First-principles data

We ran DFT (PBE) on tetragonal ScTaGa [P4/nmm] and found that its cell volume V (6 atoms) is 117.5 Å³.
We ran DFT-LDA on trigonal SiGe [P-3m1] and found that its conventional cell volume is 84.80 Å³ and its number of formula units Z is 2.
We ran WC on tetragonal ZrIr5P [P4/mmm] and found that its volume of the conventional unit cell is 104.3 Å³, its number of formula units Z is 1 and its volume per atom is 14.90 Å³.
When orthorhombic Na2Co2O5 [Ccc2] is calculated with r2SCAN+U, the volume of the unit cell (36 atoms) is 576.4 Å³.
When cubic thallium(I) perrhenate [P213] is calculated with DFT (r2SCAN), the unit cell volume is 456.5 Å³ and the number of atoms in the cell is 24.
We ran B3LYP on LiTi2O4 spinel and found that its volume of the conventional unit cell (Z = 8) is 611.0 Å³.
We ran DFT-LDA on tetragonal Ti2VCN2 [I4/mmm] and found that its unit cell volume is 107.3 Å³ and its number of atoms in the cell is 12.
When PtPd2 [I4/mmm] is calculated with DFT (PBE), the cell volume (6 atoms) is 92.23 Å³ and the volume per atom is 15.37 Å³.
We ran CHGNet 0.3.0 (machine-learned potential) on La2CoAlO6 [P4/mmm] and found that its volume of the unit cell (10 atoms) is 112.9 Å³ and its volume per atom is 11.29 Å³.
When CsCl-type CoSi [Pm-3m] is calculated with MACE-MPA-0 (machine-learned potential), the cell volume (2 atoms) is 20.81 Å³ and the volume per atom is 10.41 Å³.
When orthorhombic Y6PtZn5 [Cmmm] is calculated with DFT (PBEsol), the unit cell volume (24 atoms) is 516.3 Å³ and the volume per atom is 21.51 Å³.
When tetragonal BaSr2Eu2Cl10 [I4/mmm] is calculated with r2SCAN+rVV10, the unit cell volume is 857.1 Å³, the number of atoms in the cell is 30 and the volume per atom is 28.57 Å³.
We ran DFT (PBEsol) on α-Ti [P63/mmc] and found that its unit cell volume (2 atoms) is 33.43 Å³.
We ran DFT (PBEsol) on tetragonal LiAgCrO4 [I-4] and found that its volume of the conventional unit cell (Z = 2) is 200.0 Å³.
We ran DFT (PBEsol) on rhombohedral Pt2PdGe4 [R-3m] and found that its conventional cell volume (hexagonal axes) is 365.1 Å³, its number of atoms in the cell is 21 and its volume per atom is 17.39 Å³.
When monoclinic CsTaAsPO8 [Cm] is calculated with DFT (r2SCAN), the cell volume V (Z = 2) is 415.5 Å³.